MgIr₃ (space group Cmmm); r²SCAN; electric field gradient Vzz at Mg: 1.46 ×10²¹ V/m²; magnesium electric field gradient (EFG) asymmetry parameter: 0.00; Mg NQCC (absolute value): 7.01 MHz; maximum magnesium nuclear quadrupole resonance (NQR) frequency: 2.10 MHz